We ran a relaxation time of 10 fs in r²SCAN with spin-orbit coupling on 1T-Sc₂CCl₂ (temperature: 600, doping: 21) and found that its (S²σ)_max for electron doping (CRTA, τ = 10 fs, T = 600 K) is 46.1 μW/(cm K²) and its p-type PF_max (600 K, τ = 10 fs) is 30.3 μW/(cm K²).
We ran a relaxation time of 10 fs in r²SCAN with spin-orbit coupling on PtUO₄ in Immm (temperature: 600, doping: 20) and found that its (S²σ)_max for electron doping (CRTA, τ = 10 fs, T = 600 K) is 13.4 μW/(cm K²) and its p-type PF_max (600 K, τ = 10 fs) is 35.7 μW/(cm K²).